[PBEsol, harmonic, at constant volume] hexagonal Zr₃Nb₂Si₃C in P6₃/mcm: harmonic lattice specific heat at 298 K computed with the PBEsol functional = 191.7 J/(mol K)
[PBEsol, harmonic, at constant volume] rhombohedral Ca₂TiGeO₆ in R3̄: harmonic lattice specific heat at 298 K computed with the PBEsol functional = 194 J/(mol K)
[PBEsol, harmonic, at constant volume] trigonal TbAl₂Ge₂ in P3̄m1: harmonic lattice specific heat at 298 K computed with the PBEsol functional = 115.5 J/(mol K)
[PBEsol, harmonic, at constant volume] KCuS in Pnma: harmonic lattice specific heat at 298 K computed with the PBEsol functional = 69.9 J/(mol K)
[PBEsol, harmonic, at constant volume] monoclinic RbBeAs in C2/m: harmonic lattice specific heat at 298 K computed with the PBEsol functional = 65.4 J/(mol K)
[PBEsol, harmonic, at constant volume] CaNiSi3 in I4mm: harmonic lattice specific heat at 298 K computed with the PBEsol functional = 110.5 J/(mol K)
[PBEsol, harmonic, at constant volume] tetragonal LiTbMgHg₄ in I4̄m2: harmonic lattice specific heat at 298 K computed with the PBEsol functional = 167.3 J/(mol K)
[PBEsol, harmonic, at constant volume] cubic Li₂PtSb in F4̄3m, element: Sb: harmonic lattice specific heat at 298 K computed with the PBEsol functional = 89.2 J/(mol K)
[PBEsol, harmonic, at constant volume] monoclinic CsNaPO₃F in P2₁/m: harmonic lattice specific heat at 298 K computed with the PBEsol functional = 132.3 J/(mol K)
[PBEsol, harmonic, at constant volume] CsHoCdTe3 in Cmcm, element: Cs: harmonic lattice specific heat at 298 K computed with the PBEsol functional = 147.0 J/(mol K)
[PBEsol, harmonic, at constant volume] Ta2NiH in I4/mcm, element: H: harmonic lattice specific heat at 298 K computed with the PBEsol functional = 72.8 J/(mol K)
[PBEsol, harmonic, at constant volume] tetragonal SrRh₂B₂ in I4/mmm: harmonic lattice specific heat at 298 K computed with the PBEsol functional = 101.5 J/(mol K)